ScCmSe3 (Cmcm) | r2SCAN | magnitude of the Cm spin magnetic moment with spin-orbit coupling 6.60 μ_B